Cr2Rh3 [I4/mmm] was studied in MS0, where its conventional cell volume equals 126.8 Å³ and its number of atoms in the cell equals 10.
Within MACE-MPA-0 (machine-learned potential), ferroelectric LiNbO$_3$ is found to have a volume of the conventional unit cell (hexagonal axes) of 335.4 Å³, a number of formula units Z of 6 and a volume per atom of 11.18 Å³.
Within HSE06 hybrid DFT, Au4Ag2Li3 [C2/m] is found to have a conventional cell volume (Z = 2) of 296.8 Å³.
α-GeTe was studied in DFT-LDA, where its unit cell volume (hexagonal axes) equals 156.3 Å³ and its number of atoms in the cell equals 6.
BaGa2Se4 [Cccm] was studied in r²SCAN+rVV10, where its unit cell volume equals 801.9 Å³ and its number of atoms in the cell equals 28.
Within GAM, In$_4$N$_3$Sb [Pm, #6] is found to have a unit cell volume of 167.3 Å³ and a number of formula units Z of 1.
Within DFT (PBEsol), AlLaO$_3$ [P3m1, #156] is found to have a cell volume (Z = 1) of 64.98 Å³.
Within AM05, Al$_4$Rh$_3$Ru [P4/mmm, #123] is found to have a unit cell volume (8 atoms) of 104.7 Å³ and a volume per atom of 13.09 Å³.
Within DFT (PBEsol), AlCuTi$_2$ [P4/mmm, #123] is found to have a volume of the unit cell (Z = 1) of 58.88 Å³.
Zn2ICl3 [Pmm2] was studied in r²SCAN+rVV10, where its cell volume V equals 158.4 Å³, its number of atoms in the cell equals 6 and its volume per atom equals 26.40 Å³.
Within r2SCAN meta-GGA, Ga$_2$MnS$_2$Se$_2$ [P1, #1] is found to have a unit cell volume of 164.7 Å³ and a number of atoms in the cell of 7.
Within r2SCAN meta-GGA, Al$_3$O$_6$Sc [Pca2$_1$, #29] is found to have a unit-cell volume of 806.4 Å³ and a number of atoms in the cell of 80.
CuIn$_8$Tc$_2$ [P4/mmm, #123] was studied in DFT (PBEsol), where its cell volume equals 245.1 Å³, its number of formula units Z equals 1 and its volume per atom equals 22.28 Å³.
Within HSE06 hybrid DFT, NaORb$_5$STe [P4mm, #99] is found to have a unit cell volume of 382.0 Å³, a number of atoms in the cell of 9 and a volume per atom of 42.44 Å³.
Within r2SCAN meta-GGA, AlSi$_3$W$_2$ [C2, #5] is found to have a cell volume of 493.6 Å³ and a number of atoms in the cell of 36.
Within SevenNet-0 (machine-learned potential), Tl2Ga2P2SbAs [Pmm2] (remark: doubtful: it relaxed to a cell whose proportions differ from the given one's by over 8%) is found to have a cell volume of 224.2 Å³ and a number of formula units Z of 1.
In$_6$LaY$_5$ [Immm, #71] was studied in r2SCAN meta-GGA, where its unit cell volume equals 652.8 Å³ and its number of atoms in the cell equals 24.
Within OFR2, BeZn2SeTeS [Cm] is found to have a unit-cell volume of 508.3 Å³, a number of formula units Z of 4 and a volume per atom of 21.18 Å³.
Within SevenNet-l3i5 (machine-learned potential), PbS$_3$SeSn$_3$ [Immm, #71] is found to have a unit cell volume (32 atoms) of 835.9 Å³.
Within r2SCAN meta-GGA, Al$_6$MoW [P4/mmm, #123] is found to have a cell volume (8 atoms) of 119.4 Å³ and a volume per atom of 14.92 Å³.
Within DFT-LDA, Ag$_4$S$_2$SeSn$_2$Te$_3$ [P1, #1] is found to have a unit-cell volume of 330.7 Å³ and a number of formula units Z of 1.
Within r²SCAN+rVV10, Y3Te4F [C2/m] is found to have a conventional cell volume of 538.6 Å³ and a number of atoms in the cell of 16.
Within r2SCAN meta-GGA, Fe$_4$HfNi [F$\bar{4}$3m, #216] is found to have a conventional cell volume (24 atoms) of 315.0 Å³ and a volume per atom of 13.12 Å³.
Within r2SCAN meta-GGA, TaMoCo4 [F-43m] is found to have a cell volume (Z = 4) of 290.7 Å³.
Within r2SCAN meta-GGA, MnSiV [P$\bar{6}$2m, #189] is found to have a volume of the conventional unit cell of 114.8 Å³ and a number of atoms in the cell of 9.
GaNbO$_2$Se$_2$ [Cmmm, #65] was studied in CHGNet 0.3.0 (machine-learned potential), where its unit cell volume (12 atoms) equals 203.0 Å³.
Within r2SCAN meta-GGA, Ge4P7N [R3] is found to have a conventional cell volume (hexagonal axes) of 596.5 Å³ and a number of formula units Z of 3.
Within r²SCAN+rVV10, zircon-type CrHoO$_4$ is found to have a unit-cell volume (24 atoms) of 308.6 Å³.
Au$_2$Cu$_5$Ni [Pmmm, #47] was studied in SG4, where its unit-cell volume equals 102.5 Å³ and its number of atoms in the cell equals 8.
SiPt [Pmma] was studied in DFT (PBE), where its unit-cell volume (4 atoms) equals 58.98 Å³ and its volume per atom equals 14.75 Å³.
Y4RuCu3 [P4/mmm] was studied in HSE06 hybrid DFT, where its unit cell volume (8 atoms) equals 166.9 Å³.
Within r²SCAN+rVV10, rhombohedral FLaO [R$\bar{3}$m, #166] is found to have a cell volume (hexagonal axes, 18 atoms) of 283.4 Å³ and a volume per atom of 15.74 Å³.